glassy Si:H (27 at.% H, mass density 2.288 g cm⁻³) | r2SCAN+rVV10 (remark: a learned potential made the glass) | isochoric specific heat capacity from harmonic phonons at 100 K: 0.314 J/g·K | isochoric specific heat capacity from harmonic phonons at 150 K: 0.486 J/g·K | isochoric specific heat capacity from harmonic phonons at 200 K: 0.628 J/g·K | isochoric specific heat capacity from harmonic phonons at 250 K: 0.736 J/g·K | isochoric specific heat capacity from harmonic phonons at 300 K: 0.814 J/g·K | isochoric specific heat capacity from harmonic phonons at 400 K: 0.917 J/g·K
amorphous Hf38La33Si29 oxide | r2SCAN+rVV10 (remark: a learned potential made the glass) | isochoric specific heat capacity from harmonic phonons at 500 K: 0.408 J/g·K | isochoric specific heat capacity from harmonic phonons at 600 K: 0.424 J/g·K
glassy As–Te–Se (16 at.% As, 58 at.% Te and 26 at.% Se) | r2SCAN+rVV10 (remark: a learned potential made the glass) | isochoric specific heat capacity from harmonic phonons at 100 K: 0.188 J/g·K | isochoric specific heat capacity from harmonic phonons at 150 K: 0.210 J/g·K | isochoric specific heat capacity from harmonic phonons at 200 K: 0.220 J/g·K | isochoric specific heat capacity from harmonic phonons at 250 K: 0.225 J/g·K | isochoric specific heat capacity from harmonic phonons at 300 K: 0.227 J/g·K | isochoric specific heat capacity from harmonic phonons at 400 K: 0.230 J/g·K
melt-quenched amorphous nickel-palladium-phosphorus (40 at.% Ni, 40 at.% Pd and 20 at.% P) | DFT-r2SCAN (remark: a learned potential made the glass) | isochoric specific heat capacity from harmonic phonons at 500 K: 0.335 J/g·K | isochoric specific heat capacity from harmonic phonons at 600 K: 0.338 J/g·K
glassy Ge0.3In0.29Sn0.29Zn0.12Ox | r2SCAN+rVV10 (remark: a learned potential made the glass) | isochoric specific heat capacity from harmonic phonons at 500 K: 0.484 J/g·K | isochoric specific heat capacity from harmonic phonons at 600 K: 0.500 J/g·K
glassy arsenic-tellurium (20 at.% As and 80 at.% Te) | r2SCAN+rVV10 (remark: a learned potential made the glass) | isochoric specific heat capacity from harmonic phonons at 100 K: 0.176 J/g·K | isochoric specific heat capacity from harmonic phonons at 150 K: 0.194 J/g·K | isochoric specific heat capacity from harmonic phonons at 200 K: 0.202 J/g·K | isochoric specific heat capacity from harmonic phonons at 250 K: 0.206 J/g·K | isochoric specific heat capacity from harmonic phonons at 300 K: 0.208 J/g·K | isochoric specific heat capacity from harmonic phonons at 400 K: 0.210 J/g·K
glassy Si-Mg-B-O-N (cation ratio Si:Mg:B = 53:39:8, N/(N+O) = 0.15) | r2SCAN+rVV10 (remark: a learned potential made the glass) | isochoric specific heat capacity from harmonic phonons at 500 K: 1.02 J/g·K | isochoric specific heat capacity from harmonic phonons at 600 K: 1.09 J/g·K
amorphous Hf65Al35 oxide | r2SCAN+rVV10 (remark: a learned potential made the glass) | isochoric specific heat capacity from harmonic phonons at 100 K: 0.126 J/g·K | isochoric specific heat capacity from harmonic phonons at 150 K: 0.194 J/g·K | isochoric specific heat capacity from harmonic phonons at 200 K: 0.251 J/g·K | isochoric specific heat capacity from harmonic phonons at 250 K: 0.295 J/g·K | isochoric specific heat capacity from harmonic phonons at 300 K: 0.328 J/g·K | isochoric specific heat capacity from harmonic phonons at 400 K: 0.372 J/g·K
melt-quenched amorphous Fe–Nb–Si (68 at.% Fe, 16 at.% Nb and 16 at.% Si) | DFT-r2SCAN (remark: a learned potential made the glass; some cells are partly ordered) | isochoric specific heat capacity from harmonic phonons at 100 K: 0.225 J/g·K | isochoric specific heat capacity from harmonic phonons at 150 K: 0.309 J/g·K | isochoric specific heat capacity from harmonic phonons at 200 K: 0.354 J/g·K | isochoric specific heat capacity from harmonic phonons at 250 K: 0.380 J/g·K | isochoric specific heat capacity from harmonic phonons at 300 K: 0.395 J/g·K | isochoric specific heat capacity from harmonic phonons at 400 K: 0.412 J/g·K
glassy Zr–N (62 at.% Zr and 38 at.% N) | DFT-r2SCAN (remark: a learned potential made the glass; some cells are partly ordered) | isochoric specific heat capacity from harmonic phonons at 100 K: 0.173 J/g·K | isochoric specific heat capacity from harmonic phonons at 150 K: 0.244 J/g·K | isochoric specific heat capacity from harmonic phonons at 200 K: 0.290 J/g·K | isochoric specific heat capacity from harmonic phonons at 250 K: 0.320 J/g·K | isochoric specific heat capacity from harmonic phonons at 300 K: 0.341 J/g·K | isochoric specific heat capacity from harmonic phonons at 400 K: 0.365 J/g·K
glassy silicon-carbon-nitrogen (52 at.% Si, 23 at.% C and 25 at.% N, mass density 2.590 g cm⁻³) | r2SCAN+rVV10 (remark: a learned potential made the glass) | isochoric specific heat capacity from harmonic phonons at 500 K: 0.978 J/g·K | isochoric specific heat capacity from harmonic phonons at 600 K: 1.04 J/g·K
amorphous Sn46In27Zr27 oxide | r2SCAN+rVV10 (remark: a learned potential made the glass) | isochoric specific heat capacity from harmonic phonons at 500 K: 0.458 J/g·K | isochoric specific heat capacity from harmonic phonons at 600 K: 0.473 J/g·K
glassy La0.31Ge0.27Ti0.27Ta0.15Ox | r2SCAN+rVV10 (remark: a learned potential made the glass) | isochoric specific heat capacity from harmonic phonons at 500 K: 0.483 J/g·K | isochoric specific heat capacity from harmonic phonons at 600 K: 0.500 J/g·K
glassy Zr–Ta–B–N (50 at.% Zr, 10 at.% Ta, 5 at.% B and 35 at.% N) | DFT-r2SCAN (remark: a learned potential made the glass; some cells are partly ordered) | isochoric specific heat capacity from harmonic phonons at 500 K: 0.335 J/g·K | isochoric specific heat capacity from harmonic phonons at 600 K: 0.342 J/g·K
glassy Ge–Te–Se (11 at.% Ge, 23 at.% Te and 66 at.% Se) | r2SCAN+rVV10 (remark: a learned potential made the glass) | isochoric specific heat capacity from harmonic phonons at 500 K: 0.274 J/g·K | isochoric specific heat capacity from harmonic phonons at 600 K: 0.276 J/g·K
glassy boron-carbon (40 at.% B and 60 at.% C, mass density 2.356 g cm⁻³) | r2SCAN+rVV10 (remark: a learned potential made the glass) | isochoric specific heat capacity from harmonic phonons at 100 K: 0.147 J/g·K | isochoric specific heat capacity from harmonic phonons at 150 K: 0.329 J/g·K | isochoric specific heat capacity from harmonic phonons at 200 K: 0.536 J/g·K | isochoric specific heat capacity from harmonic phonons at 250 K: 0.740 J/g·K | isochoric specific heat capacity from harmonic phonons at 300 K: 0.929 J/g·K | isochoric specific heat capacity from harmonic phonons at 400 K: 1.24 J/g·K
amorphous Sb34Ge12Se54 | r2SCAN+rVV10 (remark: a learned potential made the glass) | isochoric specific heat capacity from harmonic phonons at 500 K: 0.265 J/g·K | isochoric specific heat capacity from harmonic phonons at 600 K: 0.266 J/g·K
glassy Nb0.66Ta0.13Zn0.08Te0.13Ox | r2SCAN+rVV10 (remark: a learned potential made the glass) | isochoric specific heat capacity from harmonic phonons at 100 K: 0.185 J/g·K | isochoric specific heat capacity from harmonic phonons at 150 K: 0.274 J/g·K | isochoric specific heat capacity from harmonic phonons at 200 K: 0.341 J/g·K | isochoric specific heat capacity from harmonic phonons at 250 K: 0.392 J/g·K | isochoric specific heat capacity from harmonic phonons at 300 K: 0.429 J/g·K | isochoric specific heat capacity from harmonic phonons at 400 K: 0.479 J/g·K
glassy Si0.935N0.065:H (23 at.% H, mass density 2.150 g cm⁻³) | r2SCAN+rVV10 (remark: a learned potential made the glass) | isochoric specific heat capacity from harmonic phonons at 100 K: 0.303 J/g·K | isochoric specific heat capacity from harmonic phonons at 150 K: 0.476 J/g·K | isochoric specific heat capacity from harmonic phonons at 200 K: 0.617 J/g·K | isochoric specific heat capacity from harmonic phonons at 250 K: 0.724 J/g·K | isochoric specific heat capacity from harmonic phonons at 300 K: 0.802 J/g·K | isochoric specific heat capacity from harmonic phonons at 400 K: 0.905 J/g·K
melt-quenched amorphous nickel-phosphorus (75 at.% Ni and 25 at.% P) | DFT-r2SCAN (remark: a learned potential made the glass) | isochoric specific heat capacity from harmonic phonons at 500 K: 0.462 J/g·K | isochoric specific heat capacity from harmonic phonons at 600 K: 0.468 J/g·K
glassy Si-La-O-N (cation ratio Si:La = 65:35, N/(N+O) = 0.65) | r2SCAN+rVV10 (remark: a learned potential made the glass) | isochoric specific heat capacity from harmonic phonons at 500 K: 0.562 J/g·K | isochoric specific heat capacity from harmonic phonons at 600 K: 0.592 J/g·K
glassy P–Te–Se (5 at.% P, 25 at.% Te and 70 at.% Se) | r2SCAN+rVV10 (remark: a learned potential made the glass) | isochoric specific heat capacity from harmonic phonons at 100 K: 0.210 J/g·K | isochoric specific heat capacity from harmonic phonons at 150 K: 0.241 J/g·K | isochoric specific heat capacity from harmonic phonons at 200 K: 0.256 J/g·K | isochoric specific heat capacity from harmonic phonons at 250 K: 0.264 J/g·K | isochoric specific heat capacity from harmonic phonons at 300 K: 0.269 J/g·K | isochoric specific heat capacity from harmonic phonons at 400 K: 0.274 J/g·K
glassy titanium silicon oxide (Si/(Ti+Si) = 0.12) | r2SCAN+rVV10 (remark: a learned potential made the glass) | isochoric specific heat capacity from harmonic phonons at 100 K: 0.241 J/g·K | isochoric specific heat capacity from harmonic phonons at 150 K: 0.394 J/g·K | isochoric specific heat capacity from harmonic phonons at 200 K: 0.518 J/g·K | isochoric specific heat capacity from harmonic phonons at 250 K: 0.612 J/g·K | isochoric specific heat capacity from harmonic phonons at 300 K: 0.684 J/g·K | isochoric specific heat capacity from harmonic phonons at 400 K: 0.779 J/g·K
amorphous Fe61B24Zr15 | DFT-r2SCAN (remark: a learned potential made the glass) | isochoric specific heat capacity from harmonic phonons at 500 K: 0.465 J/g·K | isochoric specific heat capacity from harmonic phonons at 600 K: 0.474 J/g·K